Crystal & Symmetry & Case & Theory & r2SCAN plasma frequency [eV] \\
\hline
InZr4Te8 & P-3m1 & spin-orbit: if heavy & the bands' velocities (r2SCAN, with PBEsol's spin-orbit correction) & 1.90 \\
IrLaGe$_{3}$ & I4mm & - & the bands' velocities (r2SCAN, with PBEsol's spin-orbit correction) & 3.62 \\